DFT results

Task: estimate the r2SCAN result for HgGe2O5 in P-1.
Answer: conduction-band effective mass 0.25 m0

Task: estimate the r2SCAN result for NaNpTiO6 in P-31c.
Answer: n(O 2p) per atom summed over filled states 4.6 and occupied O 2p band center relative to the valence band maximum -2.15 eV

Task: estimate the r2SCAN result for FeCoB metallic glass (atomic ratio Fe:Co:B = 75:15:10) (remark: a learned potential made the glass; some cells are partly ordered).
Answer: harmonic c$_{V}$ at 500 K 0.463 J/g·K and harmonic c$_{V}$ at 600 K 0.469 J/g·K

Task: estimate the r2SCAN result for O6 Sc1 Ta1 Zr1 in P4$_{2}$nm (-2.4% biaxial strain in the (001) plane).
Answer: lowest zone-centre optic mode frequency (negative when imaginary) 60.85 cm⁻¹

Task: estimate the HSE06 result for Ag1 As1 In2 S2 in I$\bar{4}$m2 (at 4 GPa).
Answer: cell parameter a 4.096 Å, c 17.52 Å, crystal density 5.384 g/cm3, average nearest-neighbor distance 2.495 Å, minimum distance from S to its nearest neighbors 2.475 Å and distance from S to its farthest first-shell neighbor 2.511 Å

Task: estimate the r2SCAN result for CaGe(PO4)2 in C2/c.
Answer: convex hull distance ΔE$_{hull}$ 0.0 meV/atom, atomization energy per atom 5.48 eV per atom and crystal density 3.63 g/cm3

Q: What does r2SCAN+rVV10 give for In2(CN2)3 in P63/mcm?
A: The net magnetization is 0.00 μB per atom.

Task: estimate the optB86b-vdW result for K2CrH5 in P4/mmm.
Answer: net magnetization 0.00 μB per atom

Task: estimate the SevenNet-l3i5 (machine-learned potential) result for Cu1 F4 Mg1 in P2$_{1}$/c.
Answer: lowest zone-centre optic mode frequency (negative when imaginary) 71.76 cm⁻¹

Task: estimate the r2SCAN result for Bi1 La6 Zn5 in Cmmm.
Answer: reflectivity at 450 nm 48 %, reflectivity at 550 nm 61 %, reflectivity at 633 nm 62 % and reflectivity at 650 nm 61 %

Task: estimate the r2SCAN+rVV10 result for KAlF$_{4}$ (001) [P4/mbm] covered by Al (100) [Fm$\bar{3}$m].
Answer: minimum interfacial distance 3.53 Å and interfacial dipole 0.304 eV

Q: What does DD-r2SCANH give for Ga1 Na1 O4 Pb1 in I$\bar{4}$?
A: The calculated minimum direct energy gap is 3.982 eV.

Q: What does r2SCAN give for Au1 Sc2 Zn1 in Fm$\bar{3}$m?
A: The volume-normalized absorption cross section of a small nanosphere in water (400–700 nm) is 19 μm²/μm³ and the volume-normalized absorption cross section of a small nanosphere in water (700–1350 nm) is 12 μm²/μm³.

Task: estimate the HSE06 result for a (0 1 0)-oriented C1 Cs1 N1 Se1 surface in Pnma (9.5 Å film).
Answer: surface formation energy 0.07 J m⁻²

Q: What does WC give for a (0001) film of NbAu4 (about 12 Å thick ({111} on the underlying cubic axes), with Ni for the outermost Au)?
A: The workfunction is 4.93 eV.

Task: estimate the r2SCAN result for W2Ru6B in Fm-3m.
Answer: free-carrier plasma energy without interband screening 5.13 eV, −Re(ε)/Im(ε) at a wavelength of 633 nm 0.03, percentage of solar radiation absorbed by an opaque slab 34 %, visible light transmittance of a 10 nm film 8 % and average imaginary part of the interband relative permittivity (800–2500 nm) 44